First-principles data

| crystal | symmetry | method | formation enthalpy [eV per atom] |
|---|---|---|---|
| Mg3Hg2SSe4 | R3m, rhombohedral | PBEsol | -0.81 |